First-principles data

orthorhombic Sc$_2$Se$_3$ (Immm); r²SCAN; bulk modulus 52 GPa